| formula | symmetry | system | functional | remark | formation energy per atom [eV/atom] |
|---|---|---|---|---|---|
| As₆In₇Sb | R3m, No. 160 | - | DFT (LDA) | doubtful: it includes the strain energy of another functional's geometry | -0.18 |
| Cl₆CrCs₂Pb | Fm3̄m, No. 225 | FM | DFT-PBEsol | - | -1.48 |
| Li2YPuF8 | I-4 | - | DFT-r2SCAN | - | -3.93 |
| ordered Si₀.₃₇₅Ge₀.₆₂₅ | P4̄3m, No. 215 | - | DFT-HSE06 | doubtful: it includes the strain energy of another functional's geometry | 0.01 |
| CrWPt8Pd2 | Fmmm | - | DFT-PBEsol | - | -0.18 |
| GaLaZn | P4/nmm, No. 129 | - | PET-OMAD-S (machine-learned potential) | - | -0.48 |
| CuInMgY | F4̄3m, No. 216 | - | DFT-r2SCAN | - | -0.31 |
| Ag₂BeSiTe₄ | I4̄, No. 82 | - | LAK | - | -0.19 |
| Mo₃Rh₅ | Amm2, No. 38 | - | DFT-r2SCAN | - | -0.22 |
| CaSe₃Sn₂ | Immm, No. 71 | - | DFT-HSE06 | doubtful: it includes the strain energy of another functional's geometry | -0.98 |
| BiBr₆KNi | P312, No. 149 | - | r2SCAN+U+rVV10 | - | -1.00 |
| Ir₂PtTi₃ | P4/mmm, No. 123 | - | DFT-PBEsol | - | -0.87 |
| ZrPN3 | C2/c | - | DFT-r2SCAN | - | -1.20 |
| Ba₂Cu₃O₇Sm | Pmmm, No. 47 | - | DFT-r2SCAN | - | -2.04 |
| GaN₄Sc₂Y | P1, No. 1 | P1 chemical order, 50% hetero-pairs | TM | doubtful: it includes the strain energy of another functional's geometry | -1.42 |
| CrMnTi₂ | Fm3̄m, No. 225 | - | DFT-r2SCAN | - | -0.02 |